Calculated properties

| compound | symmetry | system | theory | remark | result |
|---|---|---|---|---|---|
| LaO₄Ta | C2/c, No. 15 | - | GW (G₀W₀@r2SCAN) | - | calculated smallest valence-to-conduction band separation at the same k-point 6.41 eV; quasiparticle renormalization factor Z at the VBM 0.77; Z factor at the conduction band edge 0.82; calculated Eg^SOC 6.24 eV; calculated min. direct gap (incl. SOC) 6.40 eV |
| ZrZnGe2 | P4/nmm | - | DFT (r2SCAN) | - | rigidity modulus 71.5 GPa; Young modulus 177 GPa; Poisson's coefficient ν 0.24; mass density 7.28 g/cm3; hydrostatic bulk modulus 110 GPa; AU 0.30 |
| Ge₃Ta₃Ti₂ | P6₃/mcm, No. 193 | neutral Ti-site vacancy, 32-atom supercell | mBEEF | - | average DOS within approximately ±0.4 eV of the Fermi level 0.746 states/eV per atom |
| CdMg₂O₄Zn | I-42m, No. 121 | - | DFT (r2SCAN) | - | electric field gradient Vzz at Mg 0.76 ×10²¹ V/m²; magnesium electric field gradient (EFG) asymmetry parameter 0.00; absolute value of the nuclear quadrupole coupling constant of magnesium 3.65 MHz; maximum magnesium nuclear quadrupole resonance (NQR) frequency 1.09 MHz; electric field gradient Vzz at Cd 0.21 ×10²¹ V/m²; cadmium electric field gradient (EFG) asymmetry parameter 0.00 |
| cubic Li₂S | - | - | r2SCAN0 | - | calculated smallest valence-to-conduction band separation at the same k-point 6.48 eV |
| anatase TiO2 | I41/amd | N on O's site next to a vacancy of O | DFT (r2SCAN) | a level of N_O–v_O may be missing | metastable ε(6+/5+) − Ev 1.40 eV; metastable ε(5+/4+) − Ev 1.17 eV; metastable ε(4+/3+) − Ev 1.48 eV; metastable ε(3+/2+) − Ev 0.82 eV |
| AsGe₅Y₈ | I-4, No. 82 | - | DFT (r2SCAN) | - | partial DOS of Y 4d states at EF per eV and Y atom 1.15; partial DOS of Ge 4s states at EF per eV and Ge atom 0.009; partial DOS of Ge 4p states at EF per eV and Ge atom 0.081; partial DOS of As 4s states at EF per eV and As atom 0.009; partial DOS of As 4p states at EF per eV and As atom 0.060 |
| I4/mmm WSi2(101) on Cmcm TiSi2(021), fit 2 | - | - | r2SCAN+rVV10 | - | W_sep 2.64 J m-2; shortest interatomic distance across the interface 2.22 Å; contact potential difference Φ(WSi₂) − Φ(TiSi₂) 0.252 eV |
| orthorhombic CsMnO₄ | Pnma, No. 62 | (001) facet, film 4.0 angstroms in thickness | DFT (r2SCAN) | - | specific surface energy 0.12 J m-2 |
| Mo₃S₁₀W₂ | Cm, No. 8 | free-standing 2D crystal, 1-layer-thick film | rVV10 | - | cleaving energy 0.46 J m-2 |
| Pd4AgB | Immm | - | DFT (r2SCAN) | - | unscreened Drude ħω_p 4.20 eV; lowest principal unscreened plasma frequency 4.10 eV; −ε1/ε2 at 633 nm 0.40; solar absorptivity of the opaque material 34 %; VLT (10 nm film) 24 %; width of the photon-energy range with hyperbolic dispersion 0.00 eV |
| AsMg₂P₃Si₂ | C2, No. 5 | electron carriers | HSE06 + SOC | - | maximum PF/τ at 300 K 5.0 ×10¹⁰ W/(m K² s); maximum PF/τ at 600 K 18 ×10¹⁰ W/(m K² s); maximum PF/τ at 900 K 36 ×10¹⁰ W/(m K² s) |